DFT results

1. Ir2NbAl (P4/mmm): r2SCAN meta-GGA total spin moment per formula unit 0.00 μB
2. FePd2Ni5 (I4/mmm): SOGGA total spin moment per formula unit 6.43 μB
3. Bi4Mn2Fe2O11 (P1): r2SCAN meta-GGA total spin moment per formula unit 0.00 μB
4. Li6VMn2F18 (P321): r2SCAN meta-GGA (remark: another spin order may be lower) total spin moment per formula unit 6.99 μB